We ran MACE-MPA-0 (machine-learned potential) on Li3PSO3 (Cm) and found that its unit-cell volume is 198.7 Å³ and its number of atoms in the cell is 16.

When Ti5Sn3O (P63/mcm) is calculated with PBEsol, the unit cell volume is 292.3 Å³, the number of atoms in the cell is 18 and the volume per atom is 16.24 Å³.

When Bi3Te4 (R-3m) is calculated with r²SCAN+rVV10, the volume of the unit cell (hexagonal axes, Z = 3) is 723.9 Å³.

We ran r²SCAN+rVV10 on orthorhombic V3NiSb5 (Fmmm, orthorhombic) and found that its unit cell volume is 1418 Å³ and its number of atoms in the cell is 72.

We ran SevenNet-0 (machine-learned potential) on cubic Nb3Hg (Pm-3n, cubic) and found that its cell volume (Z = 2) is 149.8 Å³.

We ran r²SCAN+U on KBaNiF7 (P21) and found that its cell volume (20 atoms) is 345.0 Å³ and its volume per atom is 17.25 Å³.

We ran PBEsol on orthorhombic TaMoCo2 (Cmmm, orthorhombic) and found that its cell volume (8 atoms) is 104.5 Å³.

We ran PBE on B32 LiAl and found that its cell volume is 258.2 Å³ and its number of formula units Z is 8.

When trigonal AlGa2As3 (P3m1, trigonal) is calculated with PBEsol, the cell volume (Z = 1) is 136.6 Å³.

We ran r²SCAN on monoclinic SrCoSb2S5 (P2_1, monoclinic) and found that its unit-cell volume (18 atoms) is 455.8 Å³ and its volume per atom is 25.32 Å³.

We ran LDA on tetragonal In3N2As (I-4m2, tetragonal) and found that its unit cell volume (12 atoms) is 226.8 Å³.

When ZrPtGa (P-62m) is calculated with PBEsol, the unit cell volume (Z = 3) is 155.2 Å³.

When monoclinic Ti2NbCrC3 (Cm, monoclinic) is calculated with PET-OMat-S (machine-learned potential), the volume of the conventional unit cell (Z = 2) is 159.4 Å³ and the volume per atom is 11.38 Å³.

We ran HISS on tetragonal ScO2 (I4_1/amd, tetragonal) and found that its conventional cell volume is 166.0 Å³, its number of atoms in the cell is 12 and its volume per atom is 13.83 Å³.

We ran r²SCAN on triclinic AgMn(SeO3)2 (P-1, triclinic) and found that its unit cell volume (10 atoms) is 132.9 Å³ and its volume per atom is 13.29 Å³.

When Cd3Nb2O8 (C2/m) is calculated with PBEsol, the unit cell volume (26 atoms) is 368.6 Å³.